| Compound | Symmetry | Method | Cell volume (hexagonal axes, Z = 3) [Å³] |
|---|---|---|---|
| rhombohedral InSn2Se4 | R-3m, No. 166 | optB86b-vdW | 551.0 |